First-principles data

crystal	symmetry	theory	result
K₃Cm(PO₄)₂	P2₁/m	DFT (r2SCAN)	K 3p electron count per atom (filled states) 6.0; occupied K 3p band center relative to the valence band maximum -11.72 eV; Cm 6d electron count per atom (filled states) 1.2; center of gravity of occupied Cm 6d states relative to the valence band edge Ev -3.65 eV; Cm 5f electron count per atom (filled states) 7.1; center of gravity of occupied Cm 5f states relative to the valence band edge Ev -0.63 eV
Sn₃Ba₇O₂	Cmmm	DFT (r2SCAN)	O 2p electron count per atom (filled states) 5.3; centroid of the occupied O 2p PDOS (EF = 0) -3.70 eV